DFT results

r2SCAN run on orthorhombic IrPd5Zn6 [Cmmm, No. 65] finished: N_5d(E_F) of Ir in states/(eV·Ir atom) = 0.30, N_4d(E_F) of Pd in states/(eV·Pd atom) = 0.19, N_3d(E_F) of Zn in states/(eV·Zn atom) = 0.007
r2SCAN run on hexagonal Y3Mg3Pd2Zn [P-62m, No. 189] finished: N_4d(E_F) of Y in states/(eV·Y atom) = 1.21, N_4d(E_F) of Pd in states/(eV·Pd atom) = 0.14, N_3d(E_F) of Zn in states/(eV·Zn atom) = 0.009
r2SCAN run on trigonal CaInIrO6 [P-31c, No. 163] finished: N_3d(E_F) of Ca in states/(eV·Ca atom) = 0.035, N_5s(E_F) of In in states/(eV·In atom) = 0.015, N_5p(E_F) of In in states/(eV·In atom) = 0.035, N_5d(E_F) of Ir in states/(eV·Ir atom) = 1.09, N_2p(E_F) of O in states/(eV·O atom) = 0.34
r2SCAN run on tetragonal MgTi2Mo [P4/mmm, No. 123] finished: N_3d(E_F) of Ti in states/(eV·Ti atom) = 1.15, N_4d(E_F) of Mo in states/(eV·Mo atom) = 0.53
r2SCAN+rVV10 run on La2SnN [Cccm] finished: N_5d(E_F) of La in states/(eV·La atom) = 0.36, N_4f(E_F) of La in states/(eV·La atom) = 0.039, N_5s(E_F) of Sn in states/(eV·Sn atom) = 0.023, N_5p(E_F) of Sn in states/(eV·Sn atom) = 0.46, N_2p(E_F) of N in states/(eV·N atom) = 0.049
r2SCAN run on La5Co2Ag [I4/mcm] finished: N_5d(E_F) of La in states/(eV·La atom) = 0.68, N_4f(E_F) of La in states/(eV·La atom) = 0.075, N_3d(E_F) of Co in states/(eV·Co atom) = 0.39, N_4d(E_F) of Ag in states/(eV·Ag atom) = 0.021
r2SCAN run on rhombohedral Sr3Pt7Au2 [R-3m, No. 166] finished: N_4d(E_F) of Sr in states/(eV·Sr atom) = 0.19, N_5d(E_F) of Pt in states/(eV·Pt atom) = 0.66, N_5d(E_F) of Au in states/(eV·Au atom) = 0.15
r2SCAN run on tetragonal CaSc2Pt2 [I4/mmm, No. 139] finished: N_3d(E_F) of Ca in states/(eV·Ca atom) = 0.35, N_3d(E_F) of Sc in states/(eV·Sc atom) = 0.85, N_5d(E_F) of Pt in states/(eV·Pt atom) = 0.10
r2SCAN run on monoclinic CmIrO4 [P21/c, No. 14] finished: Cm 6d partial density of states at the Fermi level per eV per Cm atom = 0.038, Cm 5f partial density of states at the Fermi level per eV per Cm atom = 0.18, N_5d(E_F) of Ir in states/(eV·Ir atom) = 0.82, N_2p(E_F) of O in states/(eV·O atom) = 0.17
r2SCAN run on tetragonal Sc5Zn4Al [P4/mmm, No. 123] finished: N_3d(E_F) of Sc in states/(eV·Sc atom) = 1.05, N_3d(E_F) of Zn in states/(eV·Zn atom) = 0.020, N_3p(E_F) of Al in states/(eV·Al atom) = 0.17
r2SCAN run on tetragonal YHfIn6 [P4/mmm, No. 123] finished: N_4d(E_F) of Y in states/(eV·Y atom) = 0.38, N_5d(E_F) of Hf in states/(eV·Hf atom) = 0.57, N_5s(E_F) of In in states/(eV·In atom) = 0.075, N_5p(E_F) of In in states/(eV·In atom) = 0.17
r2SCAN run on orthorhombic TiRu6Ga5 [Cmmm, No. 65] finished: N_3d(E_F) of Ti in states/(eV·Ti atom) = 0.29, N_4d(E_F) of Ru in states/(eV·Ru atom) = 1.31, N_4s(E_F) of Ga in states/(eV·Ga atom) = 0.019, N_4p(E_F) of Ga in states/(eV·Ga atom) = 0.15
r2SCAN run on rhombohedral Pd12Cu6Au [R-3, No. 148] finished: N_4d(E_F) of Pd in states/(eV·Pd atom) = 1.33, N_3d(E_F) of Cu in states/(eV·Cu atom) = 0.33, N_5d(E_F) of Au in states/(eV·Au atom) = 0.34
r2SCAN+rVV10 run on rhombohedral Y8Sn3GeTe4 [R-3m, No. 166] finished: N_5p(E_F) of Te in states/(eV·Te atom) = 0.058
r2SCAN+rVV10 run on orthorhombic La4SbTeS2 [Imma, No. 74] finished: N_3p(E_F) of S in states/(eV·S atom) = 0.043
r2SCAN run on monoclinic Zr4N3 [C2/m, No. 12] finished: N_4d(E_F) of Zr in states/(eV·Zr atom) = 0.52, N_2p(E_F) of N in states/(eV·N atom) = 0.086
r2SCAN+rVV10 run on rhombohedral SrBiF6 [R-3m, No. 166] finished: N_4d(E_F) of Sr in states/(eV·Sr atom) = 0.018, N_6s(E_F) of Bi in states/(eV·Bi atom) = 0.37, N_6p(E_F) of Bi in states/(eV·Bi atom) = 0.003, N_2p(E_F) of F in states/(eV·F atom) = 0.13
r2SCAN run on BaPd2GaSn [P4/nmm] finished: N_5d(E_F) of Ba in states/(eV·Ba atom) = 0.37, N_4d(E_F) of Pd in states/(eV·Pd atom) = 0.19, N_4s(E_F) of Ga in states/(eV·Ga atom) = 0.063, N_4p(E_F) of Ga in states/(eV·Ga atom) = 0.45, N_5s(E_F) of Sn in states/(eV·Sn atom) = 0.053, N_5p(E_F) of Sn in states/(eV·Sn atom) = 0.50
r2SCAN run on trigonal Mg3Zn8In [P3m1, No. 156] finished: N_3d(E_F) of Zn in states/(eV·Zn atom) = 0.008, N_5s(E_F) of In in states/(eV·In atom) = 0.15, N_5p(E_F) of In in states/(eV·In atom) = 0.28
r2SCAN run on rhombohedral Na6AgF12 [R-3, No. 148] finished: N_4d(E_F) of Ag in states/(eV·Ag atom) = 0.65, N_2p(E_F) of F in states/(eV·F atom) = 0.15
r2SCAN run on tetragonal La2MgSn [P4/mmm, No. 123] finished: N_5d(E_F) of La in states/(eV·La atom) = 0.88, N_4f(E_F) of La in states/(eV·La atom) = 0.094, N_5s(E_F) of Sn in states/(eV·Sn atom) = 0.022, N_5p(E_F) of Sn in states/(eV·Sn atom) = 0.21
r2SCAN run on Fe3Ni3Si2 [Pmmm] finished: N_3d(E_F) of Fe in states/(eV·Fe atom) = 0.68, N_3d(E_F) of Ni in states/(eV·Ni atom) = 0.56, N_3p(E_F) of Si in states/(eV·Si atom) = 0.18
r2SCAN+U run on monophosphate tungsten bronze W7O17(PO4)2 finished: N_5d(E_F) of W in states/(eV·W atom) = 0.24, N_3p(E_F) of P in states/(eV·P atom) = 0.002, N_2p(E_F) of O in states/(eV·O atom) = 0.013
r2SCAN+rVV10 run on orthorhombic Cs2Au3Sb4 [Fmmm, No. 69] finished: N_5d(E_F) of Au in states/(eV·Au atom) = 0.039, N_5s(E_F) of Sb in states/(eV·Sb atom) = 0.016, N_5p(E_F) of Sb in states/(eV·Sb atom) = 0.48